Calculated properties

KAgVBr6 (space group C2) / r2SCAN+U+rVV10 / distance to the convex hull 56 meV/atom / ρ 4.00 g/cm3
Cs2CaZnF6 (space group P-3m1) / r²SCAN / distance to the convex hull 84 meV/atom / cohesion energy 4.21 eV per atom / ρ 3.99 g/cm3